First-principles data

Formula  Symmetry  Functional  Result
monoclinic Pr₄S₅F₂  C2/m  r2SCAN  density 5.13 g/cm³; energy above competing phases 150 meV/atom
orthorhombic radium tin sulfide Ra₃SnS₄  Cmc2₁  r²SCAN+rVV10  density-of-states mass of the electrons 1.65 mₑ; electron mass in the lightest direction 0.66 mₑ; electron mass in the heaviest direction 1.16 mₑ; electrons' distance to the next band at their edge 0.01 eV; density-of-states mass of the holes 0.97 mₑ; hole mass in the lightest direction 0.61 mₑ